Simulation summary

formula	symmetry	case	method	remark	result	observed
Br₅RbSn₂	I4/mcm, #140	bromine vacancy defect (Vac_Br), Wyckoff position 16l (0.16, 0.66, 0.36), growth limit with the lowest defect formation energy	r²SCAN+rVV10 with HSE06 band edges	-	formation energy in the +1 charge state with the Fermi level at the valence band maximum -1.24 eV; formation energy in the 0 charge state with the Fermi level at the valence band maximum 1.16 eV; formation energy in the -1 charge state with the Fermi level at the valence band maximum 3.87 eV	-
AsCrRh	P6̄2m, #189	-	DFT (r2SCAN)	-	vibrational contribution to the free energy at 50 K 31 meV/atom; vibrational contribution to the free energy at 100 K 28 meV/atom; vibrational contribution to the free energy at 200 K 10 meV/atom; vibrational contribution to the free energy at 298 K -19 meV/atom; vibrational contribution to the free energy at 600 K -150 meV/atom; vibrational contribution to the free energy at 1000 K -383 meV/atom	-
Y3CuGeSe7	P63	-	r²SCAN shifted to the HSE06 gap	-	refractive index in the long-wavelength limit 2.81; high-frequency dielectric constant 7.89; index of refraction n for 589 nm light 3.10; Δn(λ → ∞) 0.036; optical birefringence at 589 nm 0.087; lowest photon energy with direct absorption coefficient α_dir ≥ 1 μm⁻¹ 2.37 eV	-
Zr6Ru7Ga16	Fm-3m	neutral Ru vacancy, site 4a at 0 0 0, Ru-rich	DFT (r2SCAN)	-	ΔEf without atomic relaxation 1.23 eV; net moment change 0.0 μB	-
interface of BaₓCa₁₋ₓSnO₃ (x = 0.5) with Ba₀.₅Ca₀.₅Zr₀.₂₅Hf₀.₇₅O₃, strained to Ba₀.₅Ca₀.₅SnO₃ (001)	-	-	a dielectric-dependent hybrid + spin-orbit coupling	-	VBM of the first layer relative to the second layer -0.190 eV; theoretical band gap Eg of the first layer 4.005 eV; theoretical band gap Eg of the second layer 5.861 eV	-
AgAl₂NaTe₄	I4̄, #82	-	r²SCAN+rVV10	-	E_hull 31 meV/atom; cohesive energy Ec 3.30 eV per atom; volumetric mass density 4.53 g/cm^3; spin-orbit-corrected formation energy per atom -0.568 eV per atom	-
Mg₃Se₄Zn	P4̄3m, #215	magnesium-site iron (Fe_Mg)	r²SCAN+rVV10 with HSE06 band edges	-	trap level Et − Ev (+/0) 1.24 eV; trap depth Ec − Et (+/0) 2.01 eV; trap level Et − Ev (0/-) 3.20 eV; trap depth Ec − Et (0/-) 0.05 eV	-
NiAs-type BaO	-	-	DFT (r2SCAN)	-	cell volume per atom 20.5 A^3/atom	-
Ga₄PtRu₃	Pmmm, #47	-	DFT (r2SCAN)	-	elastic tensor component C11 327 GPa; elastic tensor component C12 167 GPa; elastic tensor component C13 152 GPa; elastic tensor component C22 349 GPa; elastic tensor component C23 162 GPa; elastic tensor component C33 338 GPa	-
FeNiPt₂	P4/mmm, #123	-	DFT (r2SCAN)	-	modulus of rigidity 104 GPa; E-modulus 272 GPa; Poisson coefficient 0.30; volumetric mass density 15.5 g/cm^3; bulk modulus 232 GPa; universal anisotropy index (5G_V/GR + KV/KR − 6) 0.45	density = 15.39 g/cm³ (ferronickelplatinum, calculated from X-ray cell)
Mg14CdZnO16	Pmmm	(001) surface, ending in Mg4O4 over Mg4O4 and Mg4O4, from the bulk band edges	DFT (r2SCAN)	-	surface IP 3.99 eV	-
interface of AlₓGa₁₋ₓAs (x = 0.875) with ZnSe, strained to Ge (110)	-	-	HSE06 + spin-orbit coupling	-	VBM of the first layer relative to the second layer 0.582 eV; theoretical band gap Eg of the first layer 1.959 eV; theoretical band gap Eg of the second layer 2.319 eV	-
Zr2Fe2Al	Immm	+1.5% uniaxial strain along [100]	DFT (r2SCAN)	-	lowest zone-center optical phonon frequency (negative if imaginary) 136.9 cm-1	-
S₄Se₂Sn₂Zr	Cm, #8	(010) in-plane biaxial strain of +1.5%, no out-of-plane cell relaxation	r²SCAN50	-	theoretical bandgap 3.31 eV	-
ilmenite CoMnO₃	-	-	r²SCAN+U	-	avg. on-site spring constant k of Co 181 N/m; avg. on-site spring constant k of Mn 455 N/m; avg. on-site spring constant k of O 234 N/m	-
3C-CSi	-	carbon-site oxygen paired with a carbon vacancy defect (O_C–Vac_C)	hybrid DFT (HSE06)	-	trap level Et − Ev (+/0) 1.80 eV; trap depth Ec − Et (+/0) 0.43 eV	-
AgCuGa₂Se₂Te₂	C2, #5	gallium-site magnesium (Mg_Ga), 2b lattice site, (x, y, z) = (0, 0.27, 0.5), growth limit where this defect forms most easily	r²SCAN+rVV10 with HSE06 band edges	-	formation energy in the 0 charge state with the Fermi level at the valence band maximum 0.96 eV; formation energy in the -1 charge state with the Fermi level at the valence band maximum 1.00 eV	-
β-AgVO3	Cm	interstitial Ag, in equilibrium with the phases into which the crystal would decompose	r²SCAN with HSE06 band edges	further charges may be stable	defect formation energy at mid-gap 0.17 eV	-
BaF₆Pd₂	I4/mmm, #139	-	DFT (r2SCAN)	-	electric field gradient Vzz at Ba 4.31 ×10²¹ V/m²; asymmetry parameter of the electric field gradient at Ba 0.11; absolute value of eQV_zz/h at the barium nucleus 24.6 MHz; highest zero-field quadrupole resonance frequency of the Ba nuclei 12.3 MHz	-
CsKO₅Rb₂Sb₂	Cm, #8	-	DFT (r2SCAN)	-	hole eff. mass (9° from [101̄]) 2.3 mₑ; hole eff. mass (5° from [101]) 4.4 mₑ; b-axis hole mass mh,b 9.7 mₑ	-
CoPt₂Sn₄	R3̄m, #166	-	DFT (r2SCAN)	-	modulus of rigidity 40.6 GPa; E-modulus 108 GPa; Poisson coefficient 0.33; volumetric mass density 10.7 g/cm^3; bulk modulus 106 GPa; universal anisotropy index (5G_V/GR + KV/KR − 6) 0.36	-
Sr2Sn	Pnma	at 600 K	DFT (r2SCAN)	-	median mean free path (MFP) of heat-conducting phonons 5.6 nm; median speed of heat-carrying phonons 1.6 km s⁻¹; median phonon scattering time for heat-carrying modes 3.3 ps	-
Ni₉SbSn₂	I4/mmm, #139	neutral tin vacancy defect (Vac_Sn), 48-atom simulation cell, with respect to the elemental phases	hybrid DFT (HSE06)	doubtful: it includes the strain energy of another functional's geometry	formation energy E_f 3.65 eV	-
Bi2(SO4)(TeO3)2	C2/c	Cl on O's site, site 8f at 0.2 0.27 0.62, in the growth that favours it most	r²SCAN with HSE06 band edges	further charges may be stable	defect formation energy at mid-gap 1.38 eV	-
VFePt6	P4/mmm	-	DFT (r2SCAN)	-	bare intraband plasma frequency ħω_p 4.07 eV; unscreened plasma energy (minimum over polarisation directions) 3.19 eV; negative of the ratio of the real to the imaginary part of the permittivity at 633 nm 0.32; solar absorptance αs (opaque) 33 %; visible light transmittance of a 10 nm film 12 %; bandwidth of hyperbolic dispersion 0.00 eV	-
double perovskite BiCl₆Cs₂Na	-	p-type conduction	r²SCAN + spin-orbit coupling	-	largest ratio of power factor to scattering time at 300 K 18 ×10¹⁰ W/(m K² s); largest ratio of power factor to scattering time at 600 K 22 ×10¹⁰ W/(m K² s); largest ratio of power factor to scattering time at 900 K 23 ×10¹⁰ W/(m K² s)	-
NbTi4N5	I4/mmm	-	DFT (r2SCAN)	-	volumetric mass density 6.027 g/cm^3; mean nearest-neighbor separation 2.106 angstrom; a 3.026 angstrom; c-axis lattice parameter 21.32 angstrom; average Nb-site bond length (6 nearest neighbors) 2.155 angstrom	-
Ag₂Au₆In	C2/m, #12	-	DFT (r2SCAN)	-	absorption cross section per particle volume (C_abs/V) for a small sphere immersed in water, 400 to 700 nm 29 μm²/μm³; absorption cross section per particle volume (C_abs/V) for a small sphere immersed in water, 700 to 1350 nm 1.2 μm²/μm³	-
C₁₀H₁₆Cu₂I₂NP	P1̄, #2	-	r²SCAN+rVV10	-	n(C 2p) per atom summed over filled states 2.9; occupied C 2p band centre relative to the VBM -5.86 eV; n(P 3p) per atom summed over filled states 2.7; occupied P 3p band centre relative to the VBM -4.48 eV; n(I 5p) per atom summed over filled states 5.5; occupied I 5p band centre relative to the VBM -2.41 eV	-
Ag2CdGeTeSe3	Cm	-	r²SCAN+rVV10	-	cell volume per atom 27.2 A^3/atom	-
Rb₂S₂O₃·H₂O	C2/m, #12	-	DFT (r2SCAN)	-	theoretical smallest direct gap 4.11 eV	-
Al₂NP	Cm, #8	-	DFT (r2SCAN)	-	formation energy -0.94 eV per atom	-